Simulation summary

At the r2SCAN+U level, spinel MnO2 (absolute temperature 600 K) shows a κ_ph of 20 W/(m K), a k_L (no isotope scattering) of 20 W/(m K), a lattice thermal conductivity κ_L for 100 nm grains of 13 W/(m K), a phonon thermal diffusivity D_ph of 5.8 mm²/s, a constant-volume heat capacity of 3.41 MJ/(m³ K) and an anharmonic linewidth/frequency (heat-capacity-weighted, %) of 0.90.
At the DFT-r2SCAN level, LiAg3Ir2O6 (C2/m) (absolute temperature 300 K) shows a κ_lat (a axis) of 3.5 W/(m K), a lattice thermal conductivity along [010] of 2.9 W/(m K) and a lattice thermal conductivity along the c axis of 5.7 W/(m K).